At the an independent-particle absorption spectrum (r2SCAN, shifted to HSE06's gap) level, SrSb₄Te₆I₂ (C222₁) (remark: by direct transitions alone, 0.18 eV above the indirect gap) shows an optical absorption edge taken at α = 1 μm⁻¹ of 1.31 eV.
According to r2SCAN+rVV10 with independent particles and HSE06's gap, where absorption reaches 1 per μm, Cu₂Al₂Te₃Se (C2) has an optical absorption edge taken at α = 1 μm⁻¹ of 2.20 eV.